DFT results

antifluorite Li2Se [Fm-3m] by PBE+D3(BJ) => unit cell volume 203.4 Å³, number of atoms in the cell 12
V3S2 [I4/mmm] by BEEF-vdW => unit cell volume (Z = 2) 154.8 Å³, volume per atom 15.48 Å³
Cs2Mg2(SO4)3 [P213] by r²SCAN+rVV10 => unit cell volume 1029 Å³, number of formula units Z 4
Cu2WO4 [C2/c] by r2SCAN => unit cell volume (28 atoms) 352.0 Å³
Mg6S5Se [C2/m] by PBEsol => unit cell volume 428.7 Å³, number of formula units Z 2, volume per atom 17.86 Å³
antiferroelectric orthorhombic lead hafnium oxide by LDA => unit cell volume 540.8 Å³, number of atoms in the cell 40
zinc monoselenide [R-3m] by r²SCAN+D3(BJ) => unit cell volume (hexagonal axes, 12 atoms) 272.0 Å³
Ba2ZnAl [R3m] by r²SCAN+SOC => unit cell volume (hexagonal axes) 493.9 Å³, number of formula units Z 3
Ca2Cu2PAs [P-6m2] by BEEF-vdW => unit cell volume 119.1 Å³, number of atoms in the cell 6
ReO3-type tungstic oxide by rev-vdW-DF2 => unit cell volume (Z = 1) 54.91 Å³
Mg2ZnCl6 [C2/m] by PBE+D3(BJ) => unit cell volume 392.0 Å³, number of atoms in the cell 18
Co2GeSi [P21] by PBEsol => unit cell volume (8 atoms) 90.92 Å³